DFT results

* Nb3Se2 [I4/mmm, #139]: r2SCAN+rVV10 K0 76 GPa
* rubidium hydrogen sulfate [Pc, #7], substitutional F impurity at the O site (FO), 2a (0.84, 0.49, 0.94): r2SCAN with HSE06 band edges no-phonon line energy for electron trapping by the defect in charge state 0 3.43 eV, lattice relaxation energy for electron capture by the 0 charge state 2.11 eV, avg. phonon energy (e⁻ capture at q = 0) 78 meV, classical ΔEb for nonradiative electron capture at charge 0 0.21 eV, luminescence peak if a centre of charge 0 captures an electron radiatively 1.32 eV, emission linewidth at 300 K for electron capture by the 0 charge state 1.00 eV
* NiPt6Zn [P4/mmm, #123]: r2SCAN size of the spin moment per nickel atom with spin-orbit interaction included 1.01 Bohr magnetons
* NiAs-type scandium monotelluride, -2.4% strain along [11-20], no Poisson relaxation: PBEsol+SOC D(E) averaged from about 0.2 eV below to about 0.2 eV above EF 0.825 states/eV per atom
* I-43d Bi4Ge3O12(100) on Cm AlGa3N4(010) [wurtzite (11-20)]: r2SCAN+rVV10 work of separation 1.51 J/m², closest atomic contact across the interface 1.79 Å
* Na3Bi2ScTe6 [C2/m, #12]: r2SCAN shifted to the HSE06 gap with spin–orbit coupling calculated blueshift of the absorption onset from the bandgap 0.35 eV, absorption threshold for vertical transitions at α = 10 μm⁻¹ 1.73 eV, direct contribution to the absorption coefficient at 589 nm 35 per μm, photovoltaic efficiency limit of a 0.5 μm film from direct optical transitions 21.3 %
* Sc4SeS3 [Cmmm]: r2SCAN shear modulus G 55.0 GPa, elastic modulus 140 GPa, Poisson's coefficient ν 0.27, mass density 4.01 g/cm^3, bulk modulus B 100 GPa, universal anisotropy factor AU 1.3
* Ag3Bi4O12 [Im-3]: Meep, on r2SCAN+rVV10 polarization extinction ratio (PER) of the wire grid at 365 nm 7.6 dB, WGP transmittance at 365 nm 65 %
* Fr2NaCrH6 [P-3m1, #164]: r2SCAN conduction-band effective mass parallel to the ab plane 1.1 m0, electron effective mass along [001] 0.95 m0
* Mg3TiRh4 [R-3m, #166]: r2SCAN intensity reflection coefficient at 450 nm 54 %, intensity reflection coefficient at 550 nm 53 %, intensity reflection coefficient at 633 nm 54 %, intensity reflection coefficient at 650 nm 54 %
* Co3Ni5 [P2/m, #10]: r2SCAN width of the hyperbolic energy window 0.00 eV, chroma 1, CIELAB L* 84, redness (a*) 1, b* -1, minimum plasma energy over polarizations 6.60 eV
* SrPd2As [Pnma, #62]: r2SCAN Sr 4d PDOS at EF (states/eV/Sr atom) 0.24, Pd 4d PDOS at EF (states/eV/Pd atom) 0.36, As 4s PDOS at EF (states/eV/As atom) 0.037, As 4p PDOS at EF (states/eV/As atom) 0.62
* La5Y3O12 [I212121, #24], at a temperature of 600 K: r2SCAN phonon thermal conductivity along the a axis 3.0 W/m-K, LTC along the b-axis 3.0 W/m-K, lattice thermal conductivity along the c axis 2.9 W/m-K
* 2D heterostructure PtTeS/Mo0.75W0.25S2: r2SCAN+rVV10 binding energy Eb 16.60 meV/Å², interfacial distance 3.31 Å, interface dipole energy 0.119 eV
* IGZO [P2/m, #10], Li-vacancy pair (LiZn–VGa), alloy in an ordered configuration: HSE06 (remark: Li_Zn–v_Ga(-3) can rearrange into a lower defect; Li_Zn–v_Ga(-4) can rearrange into a lower defect; Li_Zn–v_Ga(-4) may not be converged; Li_Zn–v_Ga can rearrange into a lower defect) charge-state transition level (3-/4-) referenced to the VBM 2.43 eV, charge-state transition level (3-/4-) under the CBM 0.55 eV
* titanium niobium oxide [Cm, #8]: r2SCAN conduction-band effective mass 1.20 m0
* junction between InGaAs (87.5% In) and Al0.5625Ga0.4375As0.6875Sb0.3125, pseudomorphic on In0.375Al0.625As(001): HSE06 with spin–orbit coupling Ec(second layer) - Ec(first layer) 1.07 eV, Ev(first layer) - Ev(second layer) 0.0828 eV, calculated Eg(first layer) 0.376 eV, calculated Eg(second layer) 1.53 eV
* Sr2Rh3Ir [R-3m]: r2SCAN V/N 19.0 Å3/atom
* K4PbF6 [R-3c, #167], hole transport: HSE06 with spin–orbit coupling (remark: The holes are so heavy that they may hop rather than move in bands, which the calculation assumes) Seebeck coefficient (1e+18 cm⁻³ doping, 300 K) 743 uV/K, Seebeck coefficient (1e+19 cm⁻³ doping, 300 K) 545 uV/K, Seebeck coefficient (1e+20 cm⁻³ doping, 300 K) 348 uV/K, Seebeck coefficient (1e+21 cm⁻³ doping, 300 K) 163 uV/K
* Co6AlGe [P4/mmm, #123]: r2SCAN spectral extent of optical hyperbolicity 0.00 eV, avg. Im ε_inter for λ from 800 to 2500 nm 22
* Nb3SBr7 [P3m1, #156], S vacancy (VS), in the growth limit that most favours this defect: r2SCAN+rVV10 with HSE06 band edges formation energy (EF = Eg/2) 1.95 eV
* Ca2PdPtSn4 [Amm2, #38]: r2SCAN ε2^inter(0.5 eV) 37, ε2^inter(0.75 eV) 32, ε2^inter(1 eV) 17, ε2^inter(1.25 eV) 16, ε2^inter(1.5 eV) 16, ε2^inter(2 eV) 18
* SrGaWO5 [C2/c]: HSE06 high-frequency relative permittivity 4.88, real part of the refractive index 2.21, refractive index anisotropy (Δn) 0.634, reflectance R (hν < Eg) 0.142, electronic polarisability 14.7 Å³ per formula unit
* RbCuCl2F [I4/mcm, #140]: r2SCAN cohesive energy of the solid 3.31 eV atom⁻¹, mass density 3.66 g/cm^3
* Fd-3m C(110) on Im-3 CoSb3(110), fit 2: r2SCAN+rVV10 with HSE06 band edges Ev(film) - Ev(substrate) -1.25 eV, Ec(film) - Ec(substrate) 3.26 eV
* Sr2ZnO3 [C2/c]: r2SCAN band gap pressure coefficient 37.2 meV/GPa, calculated change in band gap per unit volumetric strain -3.16 eV, calculated slope of the minimum direct gap vs. ln(V/V0) -3.16 eV, bulk modulus B 84.8 GPa
* Al6N4PSb [Cm]: r2SCAN+SOC D(E) averaged from about 0.4 eV below to about 0.4 eV above EF 0.090 states/eV per atom
* gallium oxide [C2/m, #12]: r2SCAN (remark: a coarse k-mesh leaves it low) ion-clamped dielectric constant 3.8 [experiment: Ga2O3 (β, C2/m): electronic permittivity = 3.6]
* GaPSe2S2 [P1, #1]: r2SCAN+rVV10 mean vibrational wavenumber of the Ga sublattice 175 cm⁻¹, mean vibrational wavenumber of the P sublattice 389 cm⁻¹, mean vibrational wavenumber of the Se sublattice 145 cm⁻¹, mean vibrational wavenumber of the S sublattice 251 cm⁻¹
* BeCN2 [I-42d, #122], N vacancy (VN), assuming phase equilibrium with the bulk decomposition products: r2SCAN with HSE06 band edges (remark: further charges may be stable) defect formation energy at the valence band maximum (q = +1) -0.23 eV, defect formation energy at the valence band maximum (q = 0) 3.83 eV
* MgTe [F-43m], +2.4% uniaxial strain along [001]: PBEsol wavenumber of the lowest-lying optical phonon at the Brillouin zone centre (negative if imaginary) 236.3 cm⁻¹, directionally averaged lattice thermal conductivity κL at 300 K 11.37 W/m-K, κ_lat ⊥ c at 300 K 11.10 W/m-K, κph ∥ c at 300 K 11.91 W/m-K, isotopically pure lattice thermal conductivity κ_pure at 300 K, averaged over x, y and z 11.74 W/m-K
* La2NiZnC [P4/mmm, #123]: r2SCAN Vzz at the La nucleus -28.5 ×10²¹ V/m², asymmetry parameter of the electric field gradient at La 0.12, absolute value of the nuclear quadrupole coupling constant of lanthanum 142 MHz, highest-frequency La NQR line 30.4 MHz, Vzz at the Ni nucleus -5.75 ×10²¹ V/m², asymmetry parameter of the electric field gradient at Ni 0.00